With DFT (r2SCAN), we obtain for the 193Ir Mössbauer spectrum of Sr2IrPd3As4 in P-4m2 an isomer shift against Ir metal (Ir) of -0.73 mm/s.
Calculations on Mg on the In site (Mg_In) in InCuSrS3 in P2_1/m, monoclinic (in the growth that favours it most) with r²SCAN with HSE06 band edges (remark: further charges may be stable) yield a formation energy with Fermi level in mid gap of -0.33 eV.
Calculations on YCuI4 in P4/nbm with DD-r²SCANH with spin-orbit coupling yield an excess of the least direct gap over the band gap by DD-r2SCANH of 0.00 eV.
Calculations on the (010) surface of Zr6Re2Os in Cmcm with DFT (r2SCAN) yield a work function of 2.93 eV.
With r²SCAN+rVV10 with HSE06 band edges, we obtain for C on the Sb site (C_Sb) in ordered In0.5Al0.5Sb in R3m, rhombohedral (site 3a at 0 0 0.62, in the growth that favours it most) a formation energy with Fermi level at valence band top (charge 0) of 2.52 eV and a formation energy with Fermi level at valence band top (charge -1) of 2.54 eV.
Calculations on the (10-11) surface plane of InPt11Ba4 in R3m, rhombohedral with DFT (r2SCAN) yield a surface energy of 1.08 J/m2.
With DFT (r2SCAN), we obtain for BiLuO4 in C2/c, monoclinic (at 600 K) a median free path (heat carriers) of 6.0 nm, a median speed (heat carriers) of 2.4 km/s and a median lifetime (heat carriers) of 2.5 ps.
With MN15-L, we obtain for rhombohedral bismuth in R-3m, rhombohedral (remark: doubtful) a density of states within about 0.4 eV of the Fermi level of 0.179 states/eV per atom.
With r²SCAN with HSE06 band edges, we obtain for H in an interstitial position (H_i) in ordered GaAs0.75P0.25 in P-43m, cubic (in the growth that favours it most) a formation energy with Fermi level at valence band top (charge +1) of 1.25 eV, a formation energy with Fermi level at valence band top (charge 0) of 2.56 eV and a formation energy with Fermi level at valence band top (charge -1) of 3.30 eV.
Calculations on the (11-23) surface plane of Nb3N2 in R-3c, rhombohedral with DFT (r2SCAN) yield a surface energy of 2.21 J/m2.
With SCAN+rVV10, we obtain for In4NP2As in Pmm2, orthorhombic a density of states within about 0.4 eV of the Fermi level of 0.033 states/eV per atom.
With sX-LDA, we obtain for ScZr3 in Pmm2 (on the lattice of YZr3) (remark: doubtful: the average over energy may be far from the value at the Fermi level itself, and can even change the other way) a density of states within about 0.2 eV of the Fermi level of 0.777 states/eV per atom and a mean Fermi velocity of 3.014 10⁵ m/s.